Compound  Space group  System  Theory  Remark  Result
Ni3AuSn2  P-3m1  -  LDA  -  density of states within about 0.2 eV of the Fermi level 0.415 states/eV per atom
AlY2  I4/mcm  -  HSE06  -  density of states within about 0.2 eV of the Fermi level 1.153 states/eV per atom
Ni2S  Cmcm  -  HSE06  -  density of states within about 0.2 eV of the Fermi level 0.490 states/eV per atom
Zn3In  Cmcm  (110) surface, 9.7 Å film  HSE12  doubtful  density of states within about 0.2 eV of the Fermi level 0.277 states/eV per atom
AuAg2Sb4  C2/m  biaxial ε_∥ = +1%, (001) plane  HISS  -  density of states within about 0.2 eV of the Fermi level 0.400 states/eV per atom
NbTaCN  P-3m1  -  GAM  -  density of states within about 0.2 eV of the Fermi level 0.512 states/eV per atom
Ti4N5  C2/m  lattice fixed to that of Zr4N5  PBEsol  -  density of states within about 0.2 eV of the Fermi level 0.366 states/eV per atom
GaPt2Mg4Ge  -  (11-20) thin film, ~11 Å thick, indexed on the ordered crystal's axes, outermost Mg replaced by Hg  r2SCAN  doubtful  density of states within about 0.2 eV of the Fermi level 0.297 states/eV per atom
Cu2Ge  P4/nmm  (100) surface, 9.2 Å thick layer  r²SCAN+SOC  -  density of states within about 0.2 eV of the Fermi level 0.467 states/eV per atom
Pt2VNb  P4/mmm  -  LDA (VWN)  -  density of states within about 0.2 eV of the Fermi level 0.684 states/eV per atom; mean Fermi velocity 4.708 10⁵ m/s
NbMo3C2N2  R-3m  -  optPBE-vdW  -  density of states within about 0.2 eV of the Fermi level 0.592 states/eV per atom
NiSc2As  -  (010) thin film, ~9 Å thick, indexed on the ordered crystal's axes, outermost Ni replaced by Pd  r2SCAN  -  density of states within about 0.2 eV of the Fermi level 0.550 states/eV per atom; spin polarisation near the Fermi level 2.65 %; largest spin moment on one atom 0.227 μB
MnBa2SeO6  P4/mmm  -  HSE06  not the ground state  density of states within about 0.2 eV of the Fermi level 0.083 states/eV per atom; spin polarisation near the Fermi level 24.86 %; largest spin moment on one atom 3.556 μB
CuNi  Pm-3m  -  rSCAN  -  density of states within about 0.2 eV of the Fermi level 1.397 states/eV per atom; mean Fermi velocity 2.011 10⁵ m/s; spin polarisation near the Fermi level -71.40 %; largest spin moment on one atom 0.260 μB
ZnTi2Ge3  Amm2  biaxial ε_∥ = +2%, (100) plane  r2SCAN  -  density of states within about 0.2 eV of the Fermi level 0.471 states/eV per atom; energy relative to the unstrained cell 7.583 meV/atom; mean in-plane stress, positive in tension 3.664 GPa
NiIrCaP2  I-4m2  (100) surface, 3.9 Å thick layer  TM  -  density of states within about 0.2 eV of the Fermi level 0.661 states/eV per atom
TiTaNb2N4  P4mm  (110) surface, 10.8 Å film  PBEsol  -  density of states within about 0.2 eV of the Fermi level 0.458 states/eV per atom
MoTa7  P4/mmm  -  PBEsol  -  density of states within about 0.2 eV of the Fermi level 1.202 states/eV per atom
gamma-CuTi-type AgTi  -  +2.4% [110] uniaxial strain, lateral dimensions fixed  BEEF-vdW  -  density of states within about 0.2 eV of the Fermi level 0.525 states/eV per atom; mean Fermi velocity 3.657 10⁵ m/s; energy relative to the unstrained cell 3.118 meV/atom; uniaxial stress, positive in tension 2.872 GPa
Ni2B  I4/mcm  -  LDA+SOC  -  density of states within about 0.2 eV of the Fermi level 0.608 states/eV per atom
Ir2FeZn  Fm-3m  -  SOGGA  -  density of states within about 0.2 eV of the Fermi level 0.522 states/eV per atom; mean Fermi velocity 4.052 10⁵ m/s; spin polarisation near the Fermi level 67.29 %; largest spin moment on one atom 3.079 μB
AlB2-type scandium diboride  P6/mmm  biaxial ε_∥ = +1.6%, (0001) plane  HSE06  -  density of states within about 0.2 eV of the Fermi level 0.216 states/eV per atom; mean Fermi velocity 7.439 10⁵ m/s; energy relative to the unstrained cell 8.756 meV/atom; mean in-plane stress, positive in tension 8.553 GPa
PbPt6Ta  P4/mmm  -  PBEsol  -  density of states within about 0.2 eV of the Fermi level 0.546 states/eV per atom; shear modulus (Hill average) 57.79 GPa; Young's modulus (Hill average) 159.6 GPa; elastic constant C11 325.2 GPa; elastic constant C12 189.4 GPa; elastic constant C13 173.8 GPa
MoRbTeO6  P312  (11-20) surface, 8.0 Å thick layer  r2SCAN  -  density of states within about 0.2 eV of the Fermi level 0.214 states/eV per atom
CuMo2Al3  P4/mmm  biaxial ε_∥ = +2%, (001) plane  HSE06  -  density of states within about 0.2 eV of the Fermi level 0.407 states/eV per atom; energy relative to the unstrained cell 10.51 meV/atom; mean in-plane stress, positive in tension 5.349 GPa
Pt2ZrSe3Te3  P3m1  -  LDA  -  density of states within about 0.2 eV of the Fermi level 0.272 states/eV per atom
europium digermanide (EuGe2)  I4/mmm  -  HSE12s  -  density of states within about 0.2 eV of the Fermi level 0.428 states/eV per atom; spin polarisation near the Fermi level -4.86 %; largest spin moment on one atom 6.965 μB
Ru2Ni  P-3m1  lattice fixed to that of NiCu2  HSE06  -  density of states within about 0.2 eV of the Fermi level 0.932 states/eV per atom; mean Fermi velocity 5.338 10⁵ m/s
PdLaGe2Si  I4mm  under biaxial strain of +2% in the (100) plane, other dimensions fixed  LDA  -  density of states within about 0.2 eV of the Fermi level 0.257 states/eV per atom; mean in-plane stress, positive in tension 4.372 GPa
RhIrMnHf  F-43m  (110) surface, 4.4 Å thick layer  HSE06  -  density of states within about 0.2 eV of the Fermi level 0.336 states/eV per atom; spin polarisation near the Fermi level 12.78 %; largest spin moment on one atom 4.354 μB
InGeSb  R3m  -  r2SCAN  -  density of states within about 0.2 eV of the Fermi level 0.417 states/eV per atom
Al4NiLa2Ge2  I4/mmm  (101) surface, 8.3 Å thick layer  PBEsol  -  density of states within about 0.2 eV of the Fermi level 0.520 states/eV per atom